First-principles data

When Cr3Ir (Pm-3n) is calculated with optB88-vdW, the spin magnetic moment of Cr is 1.04 μB.